Simulation summary

GaAl2Ag3Au3Y3 (space group Imm2, orthorhombic) by vdW-DF-C09 (remark: doubtful: it includes the strain energy of another functional's geometry) -> energy of mixing from YAuAgAl and YAuAgGa in the F-43m structure -4.309 meV/atom